Computed values

Tl6SeI2Br2 (C2/m)
functional: r2SCAN+rVV10
unit cell volume (22 atoms): 774.2 Å³

CaIr2O6 (Pnma)
functional: r²SCAN
cell volume V: 420.1 Å³
number of atoms in the cell: 36